Compound, Symmetry, Functional, Magnetization M [Bohr magnetons per atom]
Bi15Po2O16Cl15, Cm, HSE06+D3, 0.00
MnPdPtO6, P312, rev-vdW-DF2, 0.33
Mn4Bi3LaO12, Pm, r2SCAN+U, 0.80
Ti3Ca4Sr4Ge5O24, P1, DFT (r2SCAN), 0.00